Simulation summary

When RbPaBr$_{6}$ (space group R$\bar{3}$m) is calculated with vdW-DF-cx, the volume of the unit cell (hexagonal axes, 24 atoms) is 899.8 Å³. When ordered Zr$_{0.5}$Ti$_{0.5}$NbI$_{6}$ (space group C2/m) is calculated with rev-vdW-DF2 (remark: doubtful), the cell volume is 1114 Å³ and the number of atoms in the cell is 32. When Ba$_{3}$PtAu$_{2}$Sb$_{3}$ (space group R32) is calculated with HSE06 hybrid DFT, the cell volume V (hexagonal axes, Z = 3) is 834.1 Å³ and the volume per atom is 30.89 Å³. We ran r2SCAN meta-GGA on K2MnSnP (space group P-42m) and found that its volume of the unit cell is 570.2 Å³ and its number of formula units Z is 4. We ran PBE+U on Li$_{4}$Mg$_{8}$Gd (space group C2/m) and found that its cell volume (Z = 2) is 593.8 Å³ and its volume per atom is 22.84 Å³. We ran r2SCAN meta-GGA on Zr$_{3}$PtCu$_{2}$Al$_{3}$ (space group P$\bar{6}$2m) and found that its unit-cell volume (9 atoms) is 152.4 Å³ and its volume per atom is 16.94 Å³. When Cr$_{2}$Ta$_{2}$O$_{11}$ (space group R$\bar{3}$m) is calculated with r²SCAN+U+rVV10, the unit cell volume (hexagonal axes) is 733.0 Å³ and the number of formula units Z is 3. When TaIrZn$_{2}$ (space group I$\bar{4}$m2) is calculated with r2SCAN meta-GGA, the unit cell volume (8 atoms) is 118.1 Å³. When Zn$_{2}$Hg$_{2}$STe$_{3}$ (space group R3m) is calculated with DFT (PBEsol), the cell volume V (hexagonal axes) is 691.8 Å³ and the number of formula units Z is 3. We ran SevenNet-l3i5+D3(BJ) (machine-learned potential) on defect chalcopyrite CdIn$_{2}$Te$_{4}$ and found that its unit-cell volume is 485.6 Å³, its number of formula units Z is 2 and its volume per atom is 34.69 Å³. We ran PET-OMAD-S (machine-learned potential) on HfSi$_{7}$C$_{8}$ (space group P3m1) and found that its unit cell volume is 175.9 Å³, its number of atoms in the cell is 16 and its volume per atom is 10.99 Å³. We ran r²SCAN+rVV10 on YSc3O6 (space group P21/m) and found that its unit cell volume is 228.4 Å³ and its number of atoms in the cell is 20.